r2SCAN run on SmBiO4 [C2/c, No. 15] finished: formation energy per atom = -2.17 eV per atom
r2SCAN run on LiY3Pd2 [Fd-3m, No. 227] finished: formation energy per atom = -0.52 eV per atom
r2SCAN run on Ni3Si [Fm-3m] finished: formation energy per atom = -0.35 eV per atom [lab value: Ni3Si (Pm-3m): formation enthalpy -149 kJ/mol (298 K)]
r2SCAN run on Ca5AgGa2 [I4/mcm] finished: B_0 = 31 GPa
PBEsol run on RbKLi2Se2 [P4mm, No. 99], under biaxial strain of +3% in the (110) plane finished: E(ε) − E(0) = 6.590 meV atom⁻¹, direction-averaged in-plane stress σ_ip (positive for tension) = 1.371 GPa
r2SCAN run on YCoRhGe2 [I-4m2, No. 119] finished: density of electronic states at ε_F = 0.49 per eV per atom
r2SCAN+U run on CaZn3V4O12 [P-1, No. 2] finished: main component V_zz of the EFG tensor at Ca = -0.47 ×10²¹ V/m², Ca quadrupolar asymmetry parameter η_Q = 0.30, Ca quadrupolar coupling magnitude = 0.465 MHz, highest-frequency Ca NQR line = 0.099 MHz
optB88-vdW run on ZrHf2S2Se4 [P-3m1, No. 164] finished: G_Hill = 23.94 GPa, Young's modulus (Voigt–Reuss–Hill average) = 58.95 GPa, elastic constant C11 = 124.1 GPa, elastic constant C12 = 25.56 GPa, elastic constant C13 = 11.30 GPa
PBEsol+DMFT run on D019 Co3Mo finished: max. long-lived d moment (PM state) = 0.242 μ_B, largest instantaneous d-shell magnetic moment = 1.764 μ_B, mass enhancement m*/m = 1.521
PBEsol run on Sc4MgAg [P4/mmm, No. 123] (remark: doubtful) finished: intrinsic resistivity at 300 K = 95.4 μΩ·cm
r2SCAN run on Sr5YZn6 [Cmmm, No. 65] finished: ρλ along the worst axis = 25.4 ×10⁻¹⁶ Ω m²
r2SCAN+rVV10 run on Sr3Al2P4 [Pnnm, No. 58], at a temperature of 300 K finished: 50% thermal conductivity accumulation frequency at 100 nm grain size = 73 1/cm, 90% thermal conductivity accumulation frequency at 100 nm grain size = 221 1/cm
r2SCAN+rVV10 run on ZnBe3Se4 (112) [P-4m2, No. 115] finished: surface energy γ = 0.82 J/m2
r2SCAN, harmonic run on Nb4N5 [I4/m] finished: lowest Γ-point optical phonon frequency (r2SCAN, negative if imaginary) = 126 1/cm, frequency of the top phonon branch at Γ at the r2SCAN level, ignoring LO-TO splitting = 651 1/cm, ω_min at cell-doubling q-points (r2SCAN, negative if imaginary) = 96 1/cm, wavenumber of the largest imaginary mode at the r²SCAN level (written as negative, 0 if absent) = 0 1/cm, highest lattice vibrational frequency from the r2SCAN meta-GGA = 679 1/cm, mode-averaged phonon frequency ω_avg from the r2SCAN meta-GGA = 376 1/cm
r2SCAN run on LaNiRhP2 [P4/nmm, No. 129] finished: ρλ along the worst axis = 47.1 ×10⁻¹⁶ Ω m²
HSE06 + SOC run on PbTeO3 [P41], electrons finished: thermoelectric power at room temperature and a carrier density of 1e+18 cm⁻³ = -558 uV/K, thermoelectric power at room temperature and a carrier density of 1e+19 cm⁻³ = -363 uV/K, thermoelectric power at room temperature and a carrier density of 1e+20 cm⁻³ = -190 uV/K, thermoelectric power at room temperature and a carrier density of 1e+21 cm⁻³ = -61 uV/K